Calculations on double perovskite Nd<sub>2</sub>NiMnO<sub>6</sub> with PBEsol, quasi-harmonic to first order, at constant pressure, with the electrons' part, if any yield a PBEsol specific heat at constant pressure at room temperature of 201 J/(mol K).
With r²SCAN, we obtain for Ca5V3O12F (P-1) a vibrational contribution to the entropy at 50 K of 29 J/(mol K), a vibrational contribution to the entropy at 100 K of 113 J/(mol K), a vibrational contribution to the entropy at 200 K of 294 J/(mol K), a vibrational contribution to the entropy at 298 K of 439 J/(mol K), a vibrational contribution to the entropy at 600 K of 750 J/(mol K) and a vibrational contribution to the entropy at 1000 K of 1004 J/(mol K).
With PBEsol+DMFT, we obtain for Fe<sub>5</sub>B<sub>2</sub>Si (I4/mcm, No. 140) (under 6 GPa pressure) a Sommerfeld coefficient γ of 63.848 mJ/(mol K²).
With r²SCAN, we obtain for Hf<sub>4</sub>MnCu (P4/mmm, No. 123) an E above hull of 52 meV per atom, an energy of cohesion of 5.50 eV atom⁻¹, a total DOS at the Fermi energy of 0.68 per eV per atom, a Sommerfeld parameter γ from the bare DOS at E<sub>F</sub> of 9.60 mJ/(mol K²), a mass density of 12.04 g cm⁻³ and a formation enthalpy with spin-orbit coupling of -0.078 eV atom⁻¹.
Calculations on Ti<sub>2</sub>Ag (I4/mmm, No. 139) with r²SCAN yield a vibrational contribution to the entropy at 50 K of 8.7 J/(mol K), a vibrational contribution to the entropy at 100 K of 30.6 J/(mol K), a vibrational contribution to the entropy at 200 K of 69.3 J/(mol K), a vibrational contribution to the entropy at 298 K of 96.0 J/(mol K), a vibrational contribution to the entropy at 600 K of 146.4 J/(mol K) and a vibrational contribution to the entropy at 1000 K of 184.2 J/(mol K).
With r2SCAN+rVV10, we obtain for Cs3Tb2Br9 (R-3c) an isochoric heat capacity C<sub>V</sub> at T = 50 K of 224 J/(mol K), an isochoric heat capacity C<sub>V</sub> at T = 100 K of 300 J/(mol K), an isochoric heat capacity C<sub>V</sub> at T = 200 K of 335 J/(mol K), an isochoric heat capacity C<sub>V</sub> at T = 298 K of 343 J/(mol K), an isochoric heat capacity C<sub>V</sub> at T = 600 K of 347 J/(mol K) and an isochoric heat capacity C<sub>V</sub> at T = 1000 K of 349 J/(mol K).
With r²SCAN, we obtain for L12 TiAl3 (Pm-3m) a minimum optical phonon frequency ω<sub>min</sub> at the Γ point (imaginary modes negative) of 272.1 cm^-1, a directionally averaged linear coefficient of thermal expansion (CTE) at room temperature of 10.67 ppm/°C, a Grüneisen parameter at room temperature of 1.569, a molar heat capacity at constant pressure and 300 K of 90.00 J/(mol K) and a standard entropy at 298.15 K of 88.44 J/(mol K). In experiments on TiAl3 (I4/mmm), the linear thermal expansion coefficient is 10.65 10⁻⁶/K (293 to 1143 K), the heat capacity is 98.38 J/(mol K) (298 K) and the standard entropy is 94.56 J/(mol K) (298 K).
With PBEsol+DMFT, we obtain for V<sub>9</sub>Ir (C2/m, No. 12) a Sommerfeld coefficient γ of 35.77 mJ/(mol K²).